DFT results

Sr2AgZn [P4/mmm] | MACE-MPA-0 (machine-learned potential) | lowest optical phonon at the zone centre (negative if imaginary): 56.45 cm⁻¹
A-site-ordered spinel CuInCr4S8 | HSE06 hybrid DFT | calculated least direct gap: 1.84 eV
TiPtCuAu [I-4m2] | r2SCAN meta-GGA | field gradient Vzz (Ti): 0.43 ×10²¹ V/m² | field gradient's asymmetry (Ti): 0.00 | quadrupole coupling size (Ti): 2.57 MHz | highest NQR line (Ti): 0.550 MHz | field gradient Vzz (Cu): -0.55 ×10²¹ V/m² | field gradient's asymmetry (Cu): 0.00
CdSiN2 [R-3m] | r2SCAN meta-GGA | density of states within about 0.2 eV of the Fermi level: 0.165 states/eV per atom | mean Fermi velocity: 2.221 10⁵ m/s
Heusler Mn2VGa [Fm-3m] | DFT-LDA | energy of formation: -0.20 eV per atom
LaMg4Co [Pmma] | r2SCAN meta-GGA | elastic constant (C44): 29.6 GPa | elastic constant (C55): 36.8 GPa | elastic constant (C66): 42.7 GPa
MnCO3 [P2/c] | r2SCAN+U | nearest neighbours (C–O): 1.28 Å | nearest neighbours (Mn–O): 2.16 Å
Ni15Ti4O24 [P-3m1] | r2SCAN meta-GGA | energy of formation: -1.78 eV per atom
Eu3Ag2 [P4/mbm] | r2SCAN meta-GGA | unscreened plasma energy of free electrons: 2.55 eV | least unscreened plasma energy over polarisations: 2.32 eV | lowest plasmon: 8.85 eV | plasmonic quality −ε1/ε2 at 633 nm: 0.55 | sunlight absorbed by an opaque piece: 39 % | daylight through a 10 nm film: 40 %
Mn2TiSi [P4/mmm] | r2SCAN meta-GGA | density: 6.12 g/cm³
Li4NCl [C2/m], with -1.5% equibiaxial strain parallel to (10-10) in the ordered crystal's frame | DFT (PBEsol) | lattice constant a: 6.301 Å | lattice constant b: 3.558 Å | lattice constant c: 6.779 Å
C15H13Br2MnN3 [P-1] | r2SCAN+rVV10 | electrons per atom (filled shells, N 2p): 3.7 | band centre from the valence band top (filled shells, N 2p): -6.03 eV | electrons per atom (filled shells, H 1s): 0.6 | band centre from the valence band top (filled shells, H 1s): -6.83 eV | electrons per atom (filled shells, Mn 3d): 5.2 | band centre from the valence band top (filled shells, Mn 3d): -2.03 eV